Simulation summary

1. orthorhombic CsMnCu3As2 in Pnma, No. 62: r2SCAN+rVV10 volume of the unit cell (28 atoms) 554.1 Å³
2. tetragonal LaBi2O4Cl in P4/mmm, No. 123: optB88-vdW (remark: doubtful: the cell isn't fully relaxed) volume of the unit cell (8 atoms) 149.1 Å³
3. tetragonal LuSi2NbO8 in I-4m2, No. 119: DFT-PBEsol volume of the unit cell (24 atoms) 257.5 Å³
4. monoclinic Tl3NpS3 in P21/m, No. 11: r2SCAN+rVV10 volume of the unit cell (Z = 2) 406.7 Å³